{"compound": "Sc4InSnN", "space_group": "Cmcm", "method": "DFT (r2SCAN)", "3d-projected electron count per Sc site in the occupied bands": 1.7, "DOS-weighted average of E − EF over occupied Sc 3d states [eV]": -2.26, "5s-projected electron count per In site in the occupied bands": 1.3, "DOS-weighted average of E − EF over occupied In 5s states [eV]": -5.86, "5p-projected electron count per In site in the occupied bands": 2.8, "DOS-weighted average of E − EF over occupied In 5p states [eV]": -1.62}
{"compound": "C22H12Br2N2O2", "space_group": "Pc", "method": "r²SCAN+rVV10", "2p-projected electron count per N site in the occupied bands": 2.4, "VBM-referenced center of mass of the occupied N 2p partial DOS [eV]": -5.82, "4p-projected electron count per Br site in the occupied bands": 5.0, "VBM-referenced center of mass of the occupied Br 4p partial DOS [eV]": -3.27}
{"compound": "Cu2MnSnSe2S2", "space_group": "C2", "method": "DFT (r2SCAN)", "3d-projected electron count per Cu site in the occupied bands": 9.8, "VBM-referenced center of mass of the occupied Cu 3d partial DOS [eV]": -1.85, "3d-projected electron count per Mn site in the occupied bands": 5.3, "VBM-referenced center of mass of the occupied Mn 3d partial DOS [eV]": -3.28, "5s-projected electron count per Sn site in the occupied bands": 1.3, "VBM-referenced center of mass of the occupied Sn 5s partial DOS [eV]": -8.77}
{"compound": "Mn2FeNi", "space_group": "P4mm", "method": "DFT (r2SCAN)", "3d-projected electron count per Mn site in the occupied bands": 5.7, "DOS-weighted average of E − EF over occupied Mn 3d states [eV]": -2.95, "3d-projected electron count per Fe site in the occupied bands": 6.7, "DOS-weighted average of E − EF over occupied Fe 3d states [eV]": -3.22, "3d-projected electron count per Ni site in the occupied bands": 8.8, "DOS-weighted average of E − EF over occupied Ni 3d states [eV]": -2.85}
{"compound": "V5Mo4Zn", "space_group": "P4/mmm", "method": "DFT (r2SCAN)", "3d-projected electron count per V site in the occupied bands": 3.9, "DOS-weighted average of E − EF over occupied V 3d states [eV]": -1.61, "4d-projected electron count per Mo site in the occupied bands": 5.4, "DOS-weighted average of E − EF over occupied Mo 4d states [eV]": -2.18, "3d-projected electron count per Zn site in the occupied bands": 9.9, "DOS-weighted average of E − EF over occupied Zn 3d states [eV]": -7.16}
{"compound": "Ba3Pb(SO4)4", "space_group": "Pm", "method": "DFT (r2SCAN)", "3p-projected electron count per S site in the occupied bands": 1.2, "VBM-referenced center of mass of the occupied S 3p partial DOS [eV]": -5.77, "2p-projected electron count per O site in the occupied bands": 4.9, "VBM-referenced center of mass of the occupied O 2p partial DOS [eV]": -2.55}
{"compound": "C13H14Cl2F6N3P", "space_group": "P-1", "method": "r²SCAN+rVV10", "2p-projected electron count per N site in the occupied bands": 3.2, "VBM-referenced center of mass of the occupied N 2p partial DOS [eV]": -4.92, "3p-projected electron count per Cl site in the occupied bands": 5.1, "VBM-referenced center of mass of the occupied Cl 3p partial DOS [eV]": -2.97, "2p-projected electron count per F site in the occupied bands": 5.6, "VBM-referenced center of mass of the occupied F 2p partial DOS [eV]": -4.64}
{"compound": "La3Rh2Au4", "space_group": "C2/m", "method": "DFT (r2SCAN)", "5d-projected electron count per Au site in the occupied bands": 9.6, "DOS-weighted average of E − EF over occupied Au 5d states [eV]": -4.68}
{"compound": "La3Ag2In9", "space_group": "Immm", "method": "DFT (r2SCAN)", "5s-projected electron count per In site in the occupied bands": 1.1, "DOS-weighted average of E − EF over occupied In 5s states [eV]": -5.94, "5p-projected electron count per In site in the occupied bands": 2.1, "DOS-weighted average of E − EF over occupied In 5p states [eV]": -2.96}
{"compound": "Sc6TeSe2S3", "space_group": "C2/m", "method": "DFT (r2SCAN)", "3d-projected electron count per Sc site in the occupied bands": 2.0, "DOS-weighted average of E − EF over occupied Sc 3d states [eV]": -3.24, "5s-projected electron count per Te site in the occupied bands": 1.7, "DOS-weighted average of E − EF over occupied Te 5s states [eV]": -12.72, "5p-projected electron count per Te site in the occupied bands": 4.7, "DOS-weighted average of E − EF over occupied Te 5p states [eV]": -4.22}
{"compound": "Ba4AsSBr2", "space_group": "P2/m", "method": "r²SCAN+rVV10", "5p-projected electron count per Ba site in the occupied bands": 5.9, "DOS-weighted average of E − EF over occupied Ba 5p states [eV]": -14.71, "4s-projected electron count per As site in the occupied bands": 1.8, "DOS-weighted average of E − EF over occupied As 4s states [eV]": -10.05, "4p-projected electron count per As site in the occupied bands": 5.0, "DOS-weighted average of E − EF over occupied As 4p states [eV]": -2.17}
{"compound": "C20H14ClFeNO2", "space_group": "P-1", "method": "r²SCAN+rVV10", "2p-projected electron count per N site in the occupied bands": 3.2, "VBM-referenced center of mass of the occupied N 2p partial DOS [eV]": -6.23, "1s-projected electron count per H site in the occupied bands": 0.7, "VBM-referenced center of mass of the occupied H 1s partial DOS [eV]": -6.84, "3d-projected electron count per Fe site in the occupied bands": 6.7, "VBM-referenced center of mass of the occupied Fe 3d partial DOS [eV]": -0.58}
{"compound": "CuCrSbO6", "space_group": "P42nm", "method": "r²SCAN+U", "3d-projected electron count per Cu site in the occupied bands": 8.9, "VBM-referenced center of mass of the occupied Cu 3d partial DOS [eV]": -5.25, "3d-projected electron count per Cr site in the occupied bands": 3.9, "VBM-referenced center of mass of the occupied Cr 3d partial DOS [eV]": -3.30, "5s-projected electron count per Sb site in the occupied bands": 0.7, "VBM-referenced center of mass of the occupied Sb 5s partial DOS [eV]": -8.61}